{"compound": "V-W compound VW", "space_group": "#65", "method": "r2SCAN+SOC", "unit cell volume [Å³]": 58.41, "number of atoms in the cell": 4, "volume per atom [Å³]": 14.60}